K2ZnSn2Se6 (P4/ncc) / r²SCAN+rVV10 / conventional cell volume 1299 Å³ / number of formula units Z 4
HfFeH6 (F-43m) / r²SCAN / conventional cell volume 232.6 Å³ / number of atoms in the cell 32
ZrBeSb (P6_3/mmc) / r²SCAN / conventional cell volume 107.8 Å³ / number of atoms in the cell 6 / volume per atom 17.97 Å³
Tl3AgH4 (Imm2) / PET-MAD-S 1.6 (machine-learned potential) (remark: doubtful: it relaxed to a cell whose proportions differ from the given one's by over 8%) / conventional cell volume (Z = 2) 272.7 Å³ / volume per atom 17.04 Å³
Ti4InGe7 (I-4m2) / r²SCAN / conventional cell volume (Z = 2) 398.2 Å³
Ba3Th3Cu6Sb8 (R3) / r²SCAN+rVV10 / conventional cell volume (hexagonal axes, 60 atoms) 1487 Å³ / volume per atom 24.79 Å³
In4AlN4Sb (R3m) / PET-MAD-S 1.6 (machine-learned potential) / conventional cell volume (hexagonal axes) 529.2 Å³ / number of formula units Z 3 / volume per atom 17.64 Å³
HoIrSn (P-62m) / r²SCAN / conventional cell volume (Z = 3) 186.7 Å³ / volume per atom 20.74 Å³
CuMgGe3N5 (P2_1) / r²SCAN+rVV10 / conventional cell volume 226.2 Å³ / number of formula units Z 2
K2PbNiAs2 (Cmce) / PBE / conventional cell volume 1367 Å³ / number of formula units Z 8
h-BN (P63/mmc) / r²SCAN+rVV10 / conventional cell volume 35.03 Å³ / number of formula units Z 2
sodalite-type ZnO / r²SCAN / conventional cell volume (12 atoms) 173.8 Å³ / volume per atom 14.48 Å³
Hf4TaN4 (I4/m) / PBEsol / conventional cell volume (Z = 2) 221.5 Å³
LuO(IO3) (Pca2_1) / r²SCAN+rVV10 / conventional cell volume 321.1 Å³ / number of formula units Z 4
Ta2Nb3P5 (R-3m) / PET-MAD-S 1.6 (machine-learned potential) / conventional cell volume (hexagonal axes) 492.8 Å³ / number of atoms in the cell 30
HfZrSe4 (P-4m2) / PBEsol / conventional cell volume 138.4 Å³ / number of formula units Z 1